DFT results

- Ca2NiPtO6 [P2_1/c, No. 14], at 600 K: r²SCAN+U (remark: metallic, and in good metals electrons carry most of the heat; the lattice part leaves out scattering by electrons, so may be too high) intragranular κ_lat along the a axis (grain size 100 nm) 1.7 W m⁻¹ K⁻¹, intragrain lattice thermal conductivity along b for a grain size of 100 nm 1.9 W m⁻¹ K⁻¹, lattice thermal conductivity κL of an individual 100 nm crystallite along the c axis 1.9 W m⁻¹ K⁻¹
- HfPd5Ge [P4/mmm, No. 123]: Eliashberg theory (on r²SCAN's linear response, with PBEsol's spin-orbit correction) r2SCAN electronic specific heat coefficient γ, including any spin-orbit correction 3.32 mJ/(mol K²), Tc (anisotropic Eliashberg, r2SCAN, any SOC correction included) 0.0 K, dimensionless e-ph coupling constant 0.14, r2SCAN superconducting transition temperature from isotropic Eliashberg theory including any spin-orbit correction 0.0 K, λ⟨ω²⟩ (r2SCAN, with any SOC correction) 41 meV², logarithmically averaged phonon energy ħω_log 14.3 meV
- Sr4OF6 [P42/nmc], at 300 K: r²SCAN median phonon MFP for thermal transport 35 nm, median phonon group velocity (heat-carrying modes) 2.6 km/s, median relaxation time of heat-carrying phonons 11 ps
- InGaBiAs [P-4m2], 2 + 2 superlattice: PBEsol bulk modulus B 48 GPa
- cuprite Cu2O, complex of the H interstitial and the H interstitial: HSE06 (remark: the host may rearrange around H_i–H_i(-2); shallow levels aren't counted) lowest stable net charge -2 e
- In4GeS3 [I4/mmm, No. 139], holes: r²SCAN + spin-orbit coupling (remark: The undoped crystal's own electrons and holes change the coefficient by 10 μV/K or more up to 10²¹ per cm³ at 300 K, up to 10²¹ at 600 K and up to 10²¹ at 900 K, and the second set's often at heavier doping and lower temperature too. Those values, of which some even have their sign reversed, hang on the overlap, and on giving electrons and holes the same relaxation time. r2SCAN can close a real gap. HSE06 gives these bands no gap) Seebeck coefficient at 600 K and a carrier concentration of 1e+18 cm⁻³ -5 μV K⁻¹, Seebeck coefficient at 600 K and a carrier concentration of 1e+19 cm⁻³ -5 μV K⁻¹, Seebeck coefficient at 600 K and a carrier concentration of 1e+20 cm⁻³ -5 μV K⁻¹, Seebeck coefficient at 600 K and a carrier concentration of 1e+21 cm⁻³ -7 μV K⁻¹
- Sc4Rh7Sn6 [Im-3m, No. 229]: r²SCAN C_abs/V of a small sphere in water (400–700 nm) 13 μm²/μm³, C_abs/V of a small sphere in water (700–1350 nm) 3.6 μm²/μm³
- Cs2Al2P2S(010) surface [C2/m, No. 12], 5.9 Å film: LDA E_vac − E_CBM 2.54 eV
- SnVO2 [C2/m]: r²SCAN+U N(EF) including spin-orbit coupling 0.11 per eV per atom
- Ti3Nb2Cu [P4/mmm, No. 123]: PBEsol ρ 6.850 g/cc, average distance from each atom to its closest neighbor 2.729 Å, a 3.194 Å, c lattice constant 9.337 Å, ⟨d⟩ from the Cu site to its 8 NNs 2.701 Å
- amorphous 40Ta2O5–26.7SiO2–25.2HfO2–8.1Al2O3 (mol%): r²SCAN (remark: a learned potential made the glass) static relative permittivity 13.130
- Ti2GeSi3 [Pmmn], at 300 K: r²SCAN (remark: metallic, and in good metals electrons carry most of the heat; the lattice part leaves out scattering by electrons, so may be too high) carrier thermal conductivity at 300 K according to the Wiedemann–Franz law 38 W m⁻¹ K⁻¹, phonon thermal conductivity 19 W m⁻¹ K⁻¹, lattice contribution to thermal conductivity in the isotopically pure limit 21 W m⁻¹ K⁻¹, phonon thermal conductivity κph in grains of size 100 nm 13 W m⁻¹ K⁻¹, phonon thermal diffusivity 7.8 mm²/s, CV per unit volume 2.46 MJ/(m³ K), heat-capacity-weighted anharmonic linewidth-to-frequency ratio in percent 0.63
- BiAlO3 [I4/mcm, No. 140]: r²SCAN energy offset between the first and second valence bands 0.25 eV
- Rb3PO3S [R3c]: r²SCAN S 3p orbital occupancy per atom 5.0, occupied S 3p band centre relative to the VBM -0.73 eV
- Mg2Cu5Ga4 [Fmmm, No. 69]: r²SCAN reflectance at 450 nm 63 %, reflectance at 550 nm 70 %, reflectance at 633 nm 73 %, reflectance at 650 nm 73 %
- Au2Ge3Si2 [Pmma, No. 51]: r²SCAN ρ 7.63 g/cc, decomposition energy ΔEd (compound minus competing phases) 81 meV/atom, cohesion energy 3.90 eV atom⁻¹, density of states at the Fermi energy 0.24 per eV per atom